Simulation summary

PBEsol gives monoclinic Ga2AlAsS3 (Cm, no. 8) a unit cell volume of 313.5 Å³ and a number of atoms in the cell of 14.
PBEsol gives orthorhombic PdPb4 (Ccce, no. 68) a unit cell volume (Z = 4) of 534.5 Å³ and a volume per atom of 26.73 Å³.
HSE06 gives trigonal Ti2CoNi2Si4 (P-3m1, no. 164) a unit cell volume (Z = 1) of 123.3 Å³.
r²SCAN gives monoclinic Mg3GaN3 (P2/m, no. 10) a unit cell volume of 169.8 Å³ and a number of atoms in the cell of 14.
r²SCAN predicts that ScCoIn2 (Cmcm) has a unit cell volume of 305.4 Å³ and a number of atoms in the cell of 16.
HSE06 gives monoclinic SrZnGe2O6 (Cm, no. 8) a unit cell volume of 255.6 Å³ and a number of formula units Z of 2.
HSE06 gives tetragonal Fe6AlSi (P4/mmm, no. 123) (remark: doubtful: it relaxed to a cell whose proportions differ from the given one's by over 8%) a unit cell volume of 100.7 Å³ and a number of atoms in the cell of 8.
r²SCAN gives PbTcO3 (R-3c) a unit cell volume (hexagonal axes) of 378.6 Å³, a number of atoms in the cell of 30 and a volume per atom of 12.62 Å³.
MACE-MPA-0 (machine-learned potential) predicts that orthorhombic GaB4P4Sb (Imm2, no. 44) has a unit cell volume of 288.7 Å³ and a number of atoms in the cell of 20.
PET-OMAD-S (machine-learned potential) predicts that InSnGaTe3 (Fmm2) has a unit cell volume of 677.7 Å³ and a number of formula units Z of 4.
rVV10 predicts that Nb3VSe8 (P-6m2) has a unit cell volume of 266.3 Å³, a number of atoms in the cell of 12 and a volume per atom of 22.19 Å³.
r²SCAN+D3(BJ)+SOC gives cubic Nb6ReAl (Pm-3, no. 200) a unit cell volume (8 atoms) of 136.2 Å³.